First-principles data

Formula; Symmetry; Theory; Result
C28H26Mn2N4O10; P-1; r2SCAN+rVV10; local magnetic moment on Mn 4.06 Bohr magnetons
I₆KLi₂Np; R3; r2SCAN+rVV10; local magnetic moment on Np 3.85 Bohr magnetons
Fe₄MnTa; F4̄3m; r2SCAN; "local magnetic moment on Ta -0.79 Bohr magnetons; local magnetic moment on Mn 3.61 Bohr magnetons; local magnetic moment on Fe 2.48 Bohr magnetons"
CoCuP; P4/nmm; r2SCAN; local magnetic moment on Co 0.41 Bohr magnetons
Ti3SeCl7; P3; r2SCAN+U+rVV10; "local magnetic moment on Ti 0.82 Bohr magnetons; local magnetic moment on Se -0.03 Bohr magnetons"
NpN2; Fm-3m; r2SCAN; "local magnetic moment on Np 1.36 Bohr magnetons; local magnetic moment on N -0.28 Bohr magnetons"
Ni₅Ti; Cmmm; r2SCAN; local magnetic moment on Ti -0.15 Bohr magnetons
LuGa; Cmcm; r2SCAN; local magnetic moment on Lu 0.07 Bohr magnetons